Computed values

monoclinic Ag2Ba2NpS5 (space group No. 12), temp. 300 K by r2SCAN+rVV10 => phononic part of the thermal conductivity 1.6 W/(m K), lattice contribution to thermal conductivity in the isotopically pure limit 1.6 W/(m K), κph with boundary scattering for 100 nm grains 1.1 W/(m K), lattice component of thermal diffusivity 1.0 mm²/s, isochoric volumetric heat capacity 1.56 MJ/(m³ K), anharmonic linewidth/frequency (heat-capacity-weighted, %) 3.4